Calculated properties

DFT-r2SCAN gives Lu₂C₃N₆ [#155] a conventional cell volume (hexagonal axes, 33 atoms) of 503.0 Å³ and a volume per atom of 15.24 Å³. r²SCAN+rVV10 gives ZnGaSnSb₃ [#20] a conventional cell volume of 724.1 Å³ and a number of atoms in the cell of 24. DFT-PBEsol predicts that Sc₄W₃S [#65] has a conventional cell volume of 295.3 Å³, a number of atoms in the cell of 16 and a volume per atom of 18.46 Å³. PET-OMat-S+D3(BJ) (machine-learned potential) predicts that MgPbN₂ [#166] has a conventional cell volume (hexagonal axes) of 148.9 Å³ and a number of formula units Z of 3.